monoclinic I3InMn (No. 12) by r2SCAN+rVV10 -> cell volume 788.2 Å³, number of formula units Z 4
tetragonal PdSi (No. 119) by DFT-PBEsol -> cell volume (4 atoms) 60.75 Å³, volume per atom 15.19 Å³
ThSnS3 (P21/m) by MACE-MPA-0+D3(BJ) (machine-learned potential) -> cell volume 239.5 Å³, number of atoms in the cell 10
K3HoV2O8 (P-3m1) by PBE+U -> cell volume 239.3 Å³, number of formula units Z 1
B2 MgPd by MS1 -> cell volume 31.23 Å³, number of atoms in the cell 2, volume per atom 15.61 Å³
La4Ti3O12 (R-3) by DFT-HSE06 -> cell volume (hexagonal axes, 57 atoms) 696.7 Å³, volume per atom 12.22 Å³
tetragonal Ba5Bi2OTe (No. 123) by DFT-HSE06 -> cell volume (Z = 1) 354.4 Å³, volume per atom 39.38 Å³
monoclinic C2Si3 (No. 8) by Tersoff (force field) -> cell volume (Z = 4) 239.3 Å³
LaIr6Ge3Si (P-6m2) by DFT-r2SCAN -> cell volume (Z = 1) 172.8 Å³
monoclinic Bi8MoO32V7 (No. 5) by DFT-r2SCAN -> cell volume 1280 Å³, number of formula units Z 2, volume per atom 13.33 Å³
orthorhombic CrIr2Ni2 (No. 71) by DFT-r2SCAN -> cell volume (10 atoms) 124.8 Å³
tetragonal Al2GaN4Sc (No. 111) by SCAN+rVV10 -> cell volume 92.49 Å³, number of atoms in the cell 8, volume per atom 11.56 Å³